Computed values

| Formula | Symmetry | Functional | Average distance from Zr to its 6 nearest neighbors [Å] |
|---|---|---|---|
| HfZrTi6N8 | Fmmm | r²SCAN | 2.208 |